Calculated properties

Task: estimate the DFT-LDA result for hexagonal MgSiB$_{4}$ (P6/mmm) (lattice parameters set to MgAlB$_{4}$ values).
Answer: density of states within about 0.2 eV of the Fermi level 0.153 states/eV per atom

Q: What does HSE06+D3 give for C9H9NO2 (P-1)?
A: The calculated smallest direct gap is 4.099 eV.

Task: estimate the r2SCAN+U result for clinopyroxene MnGeO$_{3}$.
Answer: electron density of states mass 0.36 m_e, effective density of conduction states at 300 K 5.5e+18 per cm³, distance to the next conduction band of its spin 2.07 eV, hole mass 3.5 m_e, hole density of states mass 3.7 m_e and effective density of valence states at 300 K 1.8e+20 per cm³

Task: estimate the DFT (r2SCAN) result for cubic Sr$_{3}$ScAu$_{4}$ (Im$\bar{3}$m).
Answer: energy of formation -0.7 eV per atom

Task: estimate the r2SCANh result for triclinic YGa$_{28}$Al$_{3}$O$_{48}$ (P1).
Answer: calculated band gap 4.2 eV

Task: estimate the DFT (r2SCAN) result for V3Ni4Pt (I4/mmm).
Answer: volume 12 Å³ per atom

Q: What does DFT (r2SCAN) give for tetragonal Y$_{2}$MgAu$_{4}$Al$_{3}$ (P$\bar{4}$m2)?
A: The interband ε2 (3 eV) is 8.4 and the interband ε2 (5 eV) is 7.4.

Q: What does r2SCAN+rVV10 with HSE06 band edges give for the tetragonal HgI$_{2}$(001)/orthorhombic Ca$_{2}$Sn(100) heterointerface?
A: The valence offset (film less substrate) is -1.77 eV and the conduction offset (film less substrate) is -0.378 eV.

Q: What does r2SCAN with HSE06 band edges give for the C$_{\mathrm{O}}$ defect in cristobalite-type BPO$_{4}$ (at the allowed chemical potentials that minimize its formation energy)?
A: The formation energy with Fermi level at valence band top (charge +1) is 1.27 eV, the formation energy with Fermi level at valence band top (charge 0) is 4.23 eV, the formation energy with Fermi level at valence band top (charge -1) is 9.68 eV and the formation energy with Fermi level at valence band top (charge -2) is 17.02 eV.

Task: estimate the r2SCAN+rVV10 result for tetragonal Be$_{3}$SiSb$_{2}$Te$_{2}$ (P$\bar{4}$m2) (temperature: 300).
Answer: lattice thermal conductivity along c at 300 K by the Boltzmann equation in r2SCAN 44.39 W/(m K)

Task: estimate the r2SCAN+rVV10 result for Cu(111) on LaOCl(001) (matlockite structure).
Answer: spacing 2.65 Å

Task: estimate the DFT (r2SCAN) result for orthorhombic TlCaZrF$_{7}$ (Cmcm).
Answer: distance to the next valence band 0.00 eV

Task: estimate the DFT (r2SCAN) result for tetragonal Mg$_{4}$CuGa$_{5}$ (I4).
Answer: colour CIELAB (L*) 86, colour CIELAB (a*) 1, colour CIELAB (b*) -3 and colour CIELAB (C*) 3

Q: What does DFT (r2SCAN) give for tetragonal Ti$_{7}$Bi (I4/mmm) (remark: metallic, and in good metals electrons carry most of the heat)?
A: The bulk over shear modulus is 2.69, the longitudinal sound speed is 5.09 km/s, the transverse sound speed is 2.54 km/s, the mean sound speed is 2.84 km/s, the Debye temperature is 322 K and the minimum lattice thermal conductivity is 0.81 W/(m K).

Task: estimate the r2SCAN with HSE06 band edges result for the S$_{\mathrm{Cd}}$ defect in monoclinic Mg$_{5}$CdS$_{6}$ (C2/m) (remark: further charges may be stable).
Answer: unpaired electrons (charge +2) 0.00, unpaired electrons (charge +1) 1, unpaired electrons (charge 0) 0.00 and unpaired electrons (charge -2) 0.00

Task: estimate the r2SCAN+D3(BJ)-ATM result for VZn3 (P63/mmc).
Answer: net moment 0.3 μB per atom

Q: What does r2SCAN+U+rVV10 give for the (20-1) surface of VF4 (P21/c) (ending in F over F, F, V and F, from the bulk band edges)?
A: The surface electron affinity is 6.8 eV.

Task: estimate the DFT (r2SCAN) result for tetragonal Hf$_{2}$TiIn (P4/mmm).
Answer: reflectance (450 nm) 49 %, reflectance (550 nm) 47 %, reflectance (633 nm) 51 % and reflectance (650 nm) 51 %

Q: What does DFT (r2SCAN) give for MnAl (Pm-3m) (-1.5% uniaxial strain along [111])?
A: The net moment is 1.6 μB per atom.

Q: What does DFT (r2SCAN) give for VCr6Mn2 (C2/m)?
A: The largest spin moment within a sphere is 3.05 μB.

Task: estimate the r2SCAN+rVV10 result for HgGeTe2 (R-3m).
Answer: bulk modulus 57 GPa

Q: What does r2SCAN+rVV10 shifted to the HSE06 gap give for triclinic C$_{18}$H$_{14}$O$_{3}$ (P$\bar{1}$)?
A: The calculated onset above band gap is 0.07 eV and the efficiency of an ideal solar cell 0.5 μm thick by direct absorption is 20.7 %.

Task: estimate the DFT (r2SCAN) result for the (011) facet of Nd2US5 (Pnma) (terminated by Nd over S) (remark: 4f moments left out).
Answer: moment within spheres of topmost atoms (U) 1.85 μB

Task: estimate the DFT (r2SCAN) result for orthorhombic Mg$_{5}$NiAu$_{6}$ (Immm).
Answer: reflectance (450 nm) 76 %, reflectance (550 nm) 77 %, reflectance (633 nm) 77 % and reflectance (650 nm) 77 %